Calculated properties

## AlWHfC [P-6m2]
PBEsol results
unit cell volume (Z = 2): 115.5 Å³

## Li5NI2 [Immm]
LAK results
unit cell volume: 335.3 Å³
number of formula units Z: 2

## Zn2Cd2Se3Te [Cm]
r2SCAN results
unit cell volume: 434.3 Å³
number of formula units Z: 2
volume per atom: 27.15 Å³

## CdAg2GeTe2Se2 [C2]
r2SCAN+rVV10 results
unit cell volume (Z = 2): 457.6 Å³

## GeSb2SeTe3 [R3m]
rev-vdW-DF2 results
unit cell volume (hexagonal axes, 21 atoms): 623.3 Å³

## AlNb [P63/mmc]
optB88-vdW results
unit cell volume (Z = 2): 69.97 Å³

## AlMoTi2 [Fm-3m]
PBEsol results
unit cell volume: 248.7 Å³
number of formula units Z: 4

## NbF5 [P4/n]
HSE06+D3 results
unit cell volume (12 atoms): 173.4 Å³

## BSi2Bi [I-42d]
r2SCAN results
unit cell volume: 311.2 Å³
number of atoms in the cell: 16

## VBaAsO6 [P312]
r2SCAN results
unit cell volume (9 atoms): 123.7 Å³

## AuTa [P4/mmm]
HISS results
unit cell volume: 34.48 Å³
number of atoms in the cell: 2
volume per atom: 17.24 Å³

## NbNi2O5 [Cc]
r2SCAN+U results
unit cell volume: 329.3 Å³
number of atoms in the cell: 32
volume per atom: 10.29 Å³

## ordered Si0.5Ge0.5 [P-6m2]
r2SCAN results
unit cell volume (4 atoms): 85.22 Å³
volume per atom: 21.31 Å³

## PbSrS2 [P4/mmm]
LDA results
unit cell volume: 101.8 Å³
number of formula units Z: 1
volume per atom: 25.44 Å³

## copper(I) gallium oxide (CuGaO2) [P3m1]
r2SCAN+D3(BJ)-ATM results
unit cell volume: 47.24 Å³
number of formula units Z: 1
volume per atom: 11.81 Å³

## zero-dimensional perovskite tetracesium lead hexabromide
HSE06 results
unit cell volume (hexagonal axes, Z = 6): 2958 Å³

## SnInCu10 [C2/m]
r2SCAN results
unit cell volume: 314.1 Å³
number of formula units Z: 2

## Sr3Ge2 [P4/mbm]
r2SCAN results
unit cell volume: 323.0 Å³
number of atoms in the cell: 10

## NbTiPb2O6 [P4/mmm]
PBEsol results
unit cell volume: 126.4 Å³
number of formula units Z: 1

## SrCu2Se2 [P-3m1]
r2SCAN results
unit cell volume (Z = 1): 105.2 Å³

## LuNbO4 [F-43m]
WC results
unit cell volume: 739.7 Å³
number of atoms in the cell: 24
volume per atom: 30.82 Å³

## CrMo2VO6 [R3]
HSE06 results
unit cell volume (hexagonal axes): 287.5 Å³
number of atoms in the cell: 30
volume per atom: 9.582 Å³

## Al2In2NSb3 [P3m1]
PET-OMAD-S (machine-learned potential) results
unit cell volume: 213.2 Å³
number of formula units Z: 1

## nickel hexafluoroantimonate (NiSb2F12) [P-1]
LDA results
unit cell volume: 178.9 Å³
number of formula units Z: 1

## IrAuSn4 [P4/mmm]
PET-OMat-S (machine-learned potential) results
unit cell volume: 143.1 Å³
number of formula units Z: 1

## Ba2RuAlO6 [Fm-3m]
optB88-vdW results
remark: not the ground state
unit cell volume: 504.6 Å³
number of formula units Z: 4
volume per atom: 12.62 Å³

## MoNi [Pm-3m]
PBEsol results
unit cell volume (Z = 1): 25.89 Å³
volume per atom: 12.94 Å³

## VSbO4Se [P4/nmm]
r2SCAN+U+rVV10 results
unit cell volume (Z = 2): 214.1 Å³
volume per atom: 15.29 Å³

## CuDy3SiS7 [P63]
r2SCAN+rVV10 results
unit cell volume: 473.3 Å³
number of atoms in the cell: 24

## ordered Mg0.75Zn0.25Ge0.5Si0.5O3 [P1]
r2SCAN results
unit cell volume (20 atoms): 211.1 Å³

## GeSc2S2Te2 [R3m]
LDA results
unit cell volume (hexagonal axes, Z = 3): 522.0 Å³
volume per atom: 24.86 Å³

## ReSm2C2 [Pnma]
r2SCAN results
unit cell volume (Z = 4): 352.0 Å³